DFT results

| formula | symmetry | case | method | remark | result |
|---|---|---|---|---|---|
| ZnInAl | Pm | - | DFT-r2SCAN | - | ε1 at 633 nm -28; imaginary permittivity ε″ at 633 nm 38 |
| Ba₂GaGeN | P2₁/m | - | r2SCAN + SOC | The undoped crystal's own electrons and holes change the coefficient by 10 μV/K or more up to 10¹⁹ per cm³ at 300 K, up to 10²⁰ at 600 K and up to 10²⁰ at 900 K, and the second set's often at heavier doping and lower temperature too. Those values hang on the gap, and on giving electrons and holes the same relaxation time. r2SCAN usually makes a gap too narrow. HSE06 gives these bands a gap of 0.37 eV | intrinsic S at T = 300 K along the principal axis with the smallest σ -255 μV/K; intrinsic S at T = 600 K along the principal axis with the smallest σ -226 μV/K; intrinsic S at T = 900 K along the principal axis with the smallest σ -211 μV/K |
| VSbO₂Cl | P2₁/m | - | DFT-HSE06 | - | max. abs. magnetic moment per V atom (within atomic spheres) 2.21 μB |
| Cd₃In₃Bi₃SeS₂ | Cm | - | DFT-r2SCAN | - | formation energy -0.4 eV per atom |
| Cs₄KPu₃Cl₁₂ | Im-3m | - | r2SCAN+U | - | calculated band gap Eg 0.0 eV |
| Sc₃HfPt₁₂ | P4/mmm | neutral point defect V(Pt) (site 1 of 5), 32-atom cell | DFT-r2SCAN | - | N(E) within ~0.4 eV of EF 0.532 states/eV per atom |
| SrFeF₅ | C2/c | - | r2SCAN+U | - | bulk modulus divided by modulus of rigidity 2.67; longitudinal sound velocity vL 5.40 km s⁻¹; shear-wave speed cs 2.70 km s⁻¹; average acoustic velocity 3.03 km s⁻¹; characteristic Debye temperature Θ 357 K; κph,min 0.94 W/m·K |
| SrPd3Al2 | P6/mmm | (10-11) surface, ending in half a plane of Pd over Al | DFT-r2SCAN | - | E_surf 1.4 J/m² |
| RbCuTe | P-6m2 | - | r2SCAN+rVV10 | - | calculated band gap Eg 0.9 eV |
| RbTlPtF₆ | P312 | - | DFT-r2SCAN | - | Vzz at the Rb nucleus 1.50 ×10²¹ V/m²; quadrupole asymmetry parameter for rubidium 0.00; abs(CQ) for Rb 4.83 MHz; Rb NQR frequency ν_NQR (highest line) 2.41 MHz; Vzz at the Tl nucleus 11.7 ×10²¹ V/m²; quadrupole asymmetry parameter for thallium 0.00 |
| In2SnTe | I-42d | at 300 K | r2SCAN+rVV10 | - | median MFP of heat-carrying phonons 100 nm; median group velocity vg of the heat carriers 1.7 km s⁻¹; median lifetime of heat-carrying phonons 62 ps |
| Cu2Au12Zn5 | C2/m | - | DFT-r2SCAN | - | intraband plasma frequency 5.58 eV; Fermi-surface rms average of vF 8.32 ×10⁵ m/s; electrical resistivity times electron MFP 14.2 ×10⁻¹⁶ Ω m²; minimum unscreened plasma frequency 5.08 eV; maximum plasma energy ħω_p 5.96 eV; resistivity–mean free path product along the best axis 13.0 ×10⁻¹⁶ Ω m² |
| Sr2Sb2O2Se3 | C2/m | electrons | r2SCAN + SOC | The undoped crystal's own electrons and holes change the coefficient by 10 μV/K or more up to 10¹⁸ per cm³ at 900 K, and the second set's often at heavier doping and lower temperature too. Those values hang on the gap, and on giving electrons and holes the same relaxation time. r2SCAN usually makes a gap too narrow. HSE06 gives these bands a gap of 1.12 eV | S at carrier concentration 1e+18 cm⁻³ and T = 600 K -594 μV/K; S at carrier concentration 1e+19 cm⁻³ and T = 600 K -398 μV/K; S at carrier concentration 1e+20 cm⁻³ and T = 600 K -214 μV/K; S at carrier concentration 1e+21 cm⁻³ and T = 600 K -80 μV/K |
| PrAgO₃ | R-3c | - | DFT-PBEsol | - | volume per atom 13 Å^3/atom |
| AgGaS₂(101) on top of rhombohedral GeTe(11-20) | - | - | r2SCAN+rVV10 with HSE06 band edges | - | band offset VBM(AgGaS₂) − VBM(GeTe) -1.38 eV; band offset CBM(AgGaS₂) − CBM(GeTe) 0.19 eV |
| CsNpNbO6 | Imma | - | DFT-r2SCAN | - | shortest Nb–O bond length 1.95 Å; shortest Np–O bond length 2.04 Å; shortest Cs–O bond length 3.32 Å |
| PdAg₇ | Fm-3m | - | DFT-r2SCAN | - | volume per atom 17 Å^3/atom |
| Cs3Y2USe6 | C2/m | - | r2SCAN+rVV10 | - | absolute value of the spin moment μS at the U site (SOC included) 2.56 μB |
| Cs₂LiNbS₄ | P-1 | hole transport | r2SCAN + SOC | - | maximum power factor divided by relaxation time at 300 K 17 ×10¹⁰ W/(m K² s); maximum power factor divided by relaxation time at 600 K 24 ×10¹⁰ W/(m K² s) |
| MgAg₆ | R-3m | - | DFT-r2SCAN | - | 4d-projected electron count per Ag site in the occupied bands 9.9; barycentre of the filled part of the Ag 4d band referenced to the Fermi energy -4.89 eV |
| ordered In₀.₅Al₀.₅Bi | P3 | - | r2SCAN+rVV10 | - | crystallographic density Dx 7.25 g/cm³; energy relative to competing phases 39 meV atom⁻¹; cohesion energy 2.85 eV per atom; total density of states (TDOS) at EF 0.20 per eV per atom |
| SrAg₃Co₄O₁₂ | Im-3 | - | r2SCAN+U | - | ε″ (interband, 0.5 eV) 11; ε″ (interband, 0.75 eV) 14; ε″ (interband, 1 eV) 12; ε″ (interband, 1.25 eV) 8.5; ε″ (interband, 1.5 eV) 6.7; ε″ (interband, 2 eV) 8.4 |
| L21 ScNi₂In(111) | - | terminated by a half-occupied layer of Ni over Sc | DFT-r2SCAN | - | workfunction 3.6 eV |
| BaSrTe2 | R3m | neutral Te vacancy (site 2 of 2), 28-atom cell | DFT-PBEsol | doubtful: the moment doesn't fit the electron count, so bands are partly filled on this k-mesh | M_tot per cell 0.750 μB; maximum site-projected spin moment 0.023 μB |
| AgZn₂BO₄(100) | I-42m | 4.7 Å film | HSE03 | - | calculated band gap Eg 2.3 eV |
| Ca₃Mg₄Pd₄ | Immm | - | DFT-r2SCAN | - | density of electronic states at εF 0.40 per eV per atom |
| Ga₂AsP(100) [zincblende (110)] on top of ZnSnP₂(110) | - | - | r2SCAN+rVV10 | not checked against measurements | band offset VBM(Ga₂AsP) − VBM(ZnSnP₂) 0.10 eV; band offset CBM(Ga₂AsP) − CBM(ZnSnP₂) 0.21 eV |
| C₁₅H₁₉IN₂O₄S₂ | P1 | - | r2SCAN+rVV10 | - | 2p-projected electron count per C site in the occupied bands 2.8; occupied C 2p band center relative to the valence band maximum -5.46 eV; 1s-projected electron count per H site in the occupied bands 0.6; occupied H 1s band center relative to the valence band maximum -5.98 eV; 2p-projected electron count per O site in the occupied bands 4.6; occupied O 2p band center relative to the valence band maximum -4.28 eV |
| RaSr₂F₆ | I4/mmm | - | DFT-r2SCAN | - | average net Bader charge per Ra atom 1.74 e; average net Bader charge per Sr atom 1.73 e; average net Bader charge per F atom -0.87 e |
| KMgTlF₄ | I4mm | - | SevenNet-l3i5 (machine-learned potential) | - | minimum optical phonon frequency ω_min at the Γ point (imaginary modes negative) 61.95 cm-1 |
| ScMgZrTi | P4mm | - | DFT-r2SCAN | - | shortest Zr–Ti bond length 2.99 Å; dNN(Mg–Mg) 3.07 Å; dNN(Sc–Sc) 3.07 Å |
| Sr₂InRhO₆ | Fm-3m | - | DFT-r2SCAN | - | volume per atom 13 Å^3/atom |